* cubic Mg3Ni20B6 in Fm-3m, cubic: r²SCAN ⟨V_Bader⟩(Mg) 4.9 Å³, ⟨V_Bader⟩(Ni) 11.4 Å³, ⟨V_Bader⟩(B) 7.3 Å³
* Na2O in Fm-3m: r²SCAN0 (remark: without LO-TO splitting) highest phonon wavenumber at q = 0 (without LO–TO splitting) 309 cm⁻¹
* rhombohedral Bi2Ge3S6 in R3m, rhombohedral: r²SCAN+rVV10 compression modulus 31 GPa
* SrMo3(BO3)4 in P1: r²SCAN+U single-crystal elastic constant C24 -18.2 GPa, single-crystal elastic constant C25 2.4 GPa, single-crystal elastic constant C26 -46.8 GPa, single-crystal elastic constant C34 -43.8 GPa, single-crystal elastic constant C35 -31.6 GPa, single-crystal elastic constant C36 11.0 GPa
* CrPSe4 (2L): r²SCAN+rVV10 (remark: this method failed a lab check: work of separation) interlayer separation energy 0.271 J/m2
* monoclinic Ga2Te3 (digallium tritelluride) in Cc, monoclinic, I dopant on a Te site, 4a site at x = 0.13, y = 0.42, z = 0.36, growth conditions giving the lowest defect formation energy: r²SCAN+rVV10 with HSE06 band edges defect formation enthalpy with the Fermi energy at midgap 1.21 eV
* rhombohedral AgAl6 in R-3, rhombohedral: r²SCAN ε″ (interband, 0.5 eV) 207, ε″ (interband, 0.75 eV) 138, ε″ (interband, 1 eV) 65, ε″ (interband, 1.25 eV) 40, ε″ (interband, 1.5 eV) 31, ε″ (interband, 2 eV) 31
* Ba2As7Br in P21/m: r²SCAN compression modulus 26 GPa
* TaIr2In in I4/mmm: HSE density of states within about 0.2 eV of the Fermi energy 0.086 states/eV per atom
* BaLaPt2 in R-3m: r²SCAN orbital-resolved DOS at E_F for Ba 5d (eV⁻¹ per Ba atom) 0.54, orbital-resolved DOS at E_F for La 5d (eV⁻¹ per La atom) 0.69, orbital-resolved DOS at E_F for La 4f (eV⁻¹ per La atom) 0.065, orbital-resolved DOS at E_F for Pt 5d (eV⁻¹ per Pt atom) 0.061
* amorphous In73Ga27 oxide: r²SCAN+rVV10 (remark: a learned potential made the glass) volumetric mass density 6.431 g/cm^3, Young modulus 102.236 GPa, average cation CN 5.275, average distance between bonded atoms 2.089 Å, formation energy -1.827 eV/atom
* CdSO4·H2O in P21/c: r²SCAN root mean square displacement (RMSD) of Cd along the crystallographic a axis at 298 K 0.100 Å, root mean square displacement (RMSD) of Cd along the crystallographic b axis at 298 K 0.113 Å, 298 K rms displacement ⟨u_c²⟩^(1/2) of cadmium atoms 0.114 Å, root mean square displacement (RMSD) of H along the crystallographic a axis at 298 K 0.158 Å, root mean square displacement (RMSD) of H along the crystallographic b axis at 298 K 0.160 Å, 298 K rms displacement ⟨u_c²⟩^(1/2) of hydrogen atoms 0.180 Å